With DFT-HSE06, we obtain for La2AsTe (#194) a unit cell volume of 255.0 Å³, a number of atoms in the cell of 8 and a volume per atom of 31.87 Å³. Calculations on La4PbGeI4 (#12) with HSE06+D3 yield a volume of the unit cell (Z = 2) of 792.1 Å³. With DFT-PBEsol, we obtain for the Pt-Pd-Al compound Pt2PdAl (#69) a unit cell volume (Z = 8) of 462.2 Å³. Calculations on the In-Pb compound InPb (#166) with SCAN yield a cell volume (hexagonal axes, Z = 3) of 172.7 Å³. Calculations on the cesium platinum fluoride Cs3PtF5 (#127) with MACE-MPA-0 (machine-learned potential) yield a volume of the unit cell of 436.6 Å³ and a number of formula units Z of 2. With DFT-HSE06, we obtain for the Ti-Ir-Rh compound TiIrRh2 (#123) a volume of the conventional unit cell (4 atoms) of 55.43 Å³. With DFT-HSE06, we obtain for LaSnO2Br (#42) a volume of the unit cell of 1197 Å³ and a number of atoms in the cell of 60. Calculations on TiO2(B) with GFN1-xTB (tight binding) yield a unit cell volume of 253.7 Å³ and a number of formula units Z of 8. With PET-OMat-S (machine-learned potential), we obtain for the Mg-Ir-Zn compound MgIrZn (#38) a unit-cell volume (12 atoms) of 180.9 Å³. Calculations on Sr5Se2S2Te (#71) with GAM yield a conventional cell volume of 645.1 Å³ and a number of atoms in the cell of 20. Calculations on Ga5AlAs2Sb4 (P3m1) with DFT-PBEsol yield a cell volume V of 320.4 Å³, a number of formula units Z of 1 and a volume per atom of 26.70 Å³. Calculations on NbMoN2 (P-3m1) with PET-OMAD-S (machine-learned potential) yield a volume of the conventional unit cell of 81.50 Å³ and a number of formula units Z of 2. With r2SCAN+U, we obtain for Sr3Cr2O8 (C2) a volume of the unit cell of 360.1 Å³, a number of atoms in the cell of 26 and a volume per atom of 13.85 Å³. Calculations on CsTa(PO4)2 (C2/m) with DFT-r2SCAN yield a unit cell volume of 406.3 Å³ and a number of formula units Z of 2. Calculations on Mo (#229) with DFT-PBEsol yield a unit-cell volume of 30.69 Å³ and a number of atoms in the cell of 2. Calculations on In3Ga2PSb4 (#160) with MACE-MPA-0 (machine-learned potential) yield a unit-cell volume (hexagonal axes, 30 atoms) of 954.0 Å³ and a volume per atom of 31.80 Å³. With HISS, we obtain for FeCoNi2 (P4/mmm) (remark: doubtful: it relaxed to a cell whose proportions differ from the given one's by over 8%) a unit-cell volume of 45.92 Å³, a number of atoms in the cell of 4 and a volume per atom of 11.48 Å³. Calculations on Zn3SiSb2Te2 (#115) with r2SCANh yield a volume of the conventional unit cell of 223.4 Å³ and a number of atoms in the cell of 8. With DFT-PBEsol, we obtain for SbAs3N4O4 (#1) a conventional cell volume of 195.2 Å³ and a number of formula units Z of 1. With GFN1-xTB (tight binding), we obtain for AlB5P6 (Amm2) a unit cell volume of 422.3 Å³, a number of formula units Z of 2 and a volume per atom of 17.60 Å³. With DFT (LDA), we obtain for In2GaSb3 (Imm2) a conventional cell volume of 380.1 Å³ and a number of formula units Z of 2. With SevenNet-l3i5 (machine-learned potential), we obtain for Cs2TeO2F4 (#139) a conventional cell volume of 413.3 Å³, a number of formula units Z of 2 and a volume per atom of 22.96 Å³. With MACE-MPA-0 (machine-learned potential), we obtain for ordered Hf0.5Ti0.5O2 (#4) a cell volume (12 atoms) of 129.7 Å³. With r2SCAN+rVV10, we obtain for SrBeSbH (#129) a volume of the unit cell (8 atoms) of 155.8 Å³ and a volume per atom of 19.48 Å³. With OFR2, we obtain for Ga4NP2As (#25) a unit-cell volume of 144.6 Å³ and a number of formula units Z of 1. Calculations on Co2AgAl (P3m1) with PET-OMat-S (machine-learned potential) yield a conventional cell volume (Z = 1) of 54.53 Å³. Calculations on the tantalum silicide Ta3Si (#139) with vdW-DF-cx yield a cell volume (8 atoms) of 133.6 Å³. With r2SCAN+D3(BJ), we obtain for LiHgCl3 (C2/m) a volume of the unit cell of 486.4 Å³, a number of atoms in the cell of 20 and a volume per atom of 24.32 Å³. Calculations on BaCaZr2O6 (I4mm) with DFT-HSE06 yield a cell volume V of 289.6 Å³ and a number of formula units Z of 2. Calculations on ordered Pd2Ge0.5Si0.5 (#123) with r2SCAN+SOC yield a cell volume V (6 atoms) of 95.35 Å³ and a volume per atom of 15.89 Å³. With DFT-r2SCAN, we obtain for Ga2SeTeS (Cc) a cell volume (20 atoms) of 528.4 Å³. Calculations on the potassium scandium chromium oxide KScCr2O8 (#147) with DFT-r2SCAN yield a unit-cell volume of 193.6 Å³ and a number of atoms in the cell of 12.